Calculated properties

[r2SCAN, harmonic, at constant volume] DyHgGa (space group P63mc): CV(298 K) from r2SCAN harmonic phonons = 72.9 J/(mol K)
[PBEsol+DMFT] monoclinic RuTa5 (space group C2/m), +3% uniaxial strain along [010]: Sommerfeld coefficient = 9.288 mJ/(mol K²)
[r2SCAN] non-crystalline Co–Zr–B (73 at.% Co, 15 at.% Zr and 12 at.% B) (remark: a learned potential made the glass): phonon entropy Sph (T = 300 K) = 3.44 k_B per atom, zero-point vibrational energy = 41.5 meV per atom
[PBEsol+DMFT] hexagonal CSbV2 (space group P63/mmc), +4.5% biaxial strain in the (0001) plane: Sommerfeld coefficient = 13.924 mJ/(mol K²)
[r2SCAN] orthorhombic CoMo5Nb6 (space group Immm): E_above_hull = 28 meV per atom, cohesive energy = 6.06 eV atom⁻¹, density of states at the Fermi level = 0.61 per eV per atom, bare electronic specific heat coefficient γ = 17.3 mJ/(mol K²), density = 9.27 g/cc
[r2SCAN+rVV10] tetragonal Te2V3 (space group I4/mmm): 50 K vibrational entropy = 19.0 J/(mol K), 100 K vibrational entropy = 60.0 J/(mol K), 200 K vibrational entropy = 128.0 J/(mol K), 298 K vibrational entropy = 173.5 J/(mol K), 600 K vibrational entropy = 258.5 J/(mol K), 1000 K vibrational entropy = 321.5 J/(mol K)
[r2SCAN, harmonic, at constant volume] Dy2Mn2BeB7 (space group Pmc21): CV(298 K) from r2SCAN harmonic phonons = 198 J/(mol K)
[r2SCAN] orthorhombic GeKNO (space group Pca21): constant-volume heat capacity at 50 K = 14.8 J/(mol K), constant-volume heat capacity at 100 K = 38.4 J/(mol K), constant-volume heat capacity at 200 K = 63.6 J/(mol K), constant-volume heat capacity at 298 K = 76.4 J/(mol K), constant-volume heat capacity at 600 K = 91.6 J/(mol K), constant-volume heat capacity at 1000 K = 96.8 J/(mol K)
[PBEsol+DMFT] trigonal CGe3SnTi3 (space group P3m1): Sommerfeld coefficient = 17.144 mJ/(mol K²)
[r2SCAN] hexagonal Hg3Yb (space group P63/mmc): constant-volume heat capacity at 50 K = 78.0 J/(mol K), constant-volume heat capacity at 100 K = 93.6 J/(mol K), constant-volume heat capacity at 200 K = 98.0 J/(mol K), constant-volume heat capacity at 298 K = 99.2 J/(mol K), constant-volume heat capacity at 600 K = 99.6 J/(mol K), constant-volume heat capacity at 1000 K = 99.6 J/(mol K)
[r2SCAN] tetragonal In3PtZr12 (space group P4/mmm): E_above_hull = 54 meV per atom, cohesive energy = 5.40 eV atom⁻¹, density of states at the Fermi level = 1.01 per eV per atom, bare electronic specific heat coefficient γ = 38.1 mJ/(mol K²), density = 7.80 g/cc, SOC-corrected formation energy = -0.330 eV atom⁻¹
[PBEsol+DMFT] tetragonal Hf3MoRu2 (space group P4/mmm): Sommerfeld coefficient = 10.374 mJ/(mol K²)
[PBEsol+DMFT] tetragonal Ag4Pd4Pt (space group I4/mmm): Sommerfeld coefficient = 9.873 mJ/(mol K²)
[r2SCAN] orthorhombic Au4Zn4Zr3 (space group Immm): E_above_hull = 29 meV per atom, cohesive energy = 3.79 eV atom⁻¹, density of states at the Fermi level = 0.47 per eV per atom, bare electronic specific heat coefficient γ = 12.1 mJ/(mol K²), density = 11.44 g/cc, SOC-corrected formation energy = -0.486 eV atom⁻¹
[r2SCAN+U+rVV10] monoclinic molybdenum pentafluoride (MoF5) (space group C2/m): 50 K vibrational entropy = 18.0 J/(mol K), 100 K vibrational entropy = 52.2 J/(mol K), 200 K vibrational entropy = 111.6 J/(mol K), 298 K vibrational entropy = 156.0 J/(mol K), 600 K vibrational entropy = 247.8 J/(mol K), 1000 K vibrational entropy = 321.0 J/(mol K); vs experimental value: standard entropy 178.7 J/(mol K) (monoclinic, 298 K)
[r2SCAN] half-Heusler HfIrBi (space group F-43m): E_above_hull = 0.0 meV per atom, cohesive energy = 5.96 eV atom⁻¹, density of states at the Fermi level = 0.005 per eV per atom, bare electronic specific heat coefficient γ = 0.033 mJ/(mol K²), density = 14.57 g/cc, SOC-corrected formation energy = -0.649 eV atom⁻¹